At the HSE06 + spin-orbit coupling level, electrons in NbS2Br2 (P-1) shows a thermopower at 900 K for a doping level of 1e+18 cm⁻³ of -717 μV K⁻¹, a thermopower at 900 K for a doping level of 1e+19 cm⁻³ of -518 μV K⁻¹, a thermopower at 900 K for a doping level of 1e+20 cm⁻³ of -321 μV K⁻¹ and a thermopower at 900 K for a doping level of 1e+21 cm⁻³ of -131 μV K⁻¹. According to HSE06 + spin-orbit coupling, conduction electrons in full-Heusler AuBa2Sb has a thermopower at 900 K for a doping level of 1e+18 cm⁻³ of -416 μV K⁻¹, a thermopower at 900 K for a doping level of 1e+19 cm⁻³ of -438 μV K⁻¹, a thermopower at 900 K for a doping level of 1e+20 cm⁻³ of -251 μV K⁻¹ and a thermopower at 900 K for a doping level of 1e+21 cm⁻³ of -98 μV K⁻¹.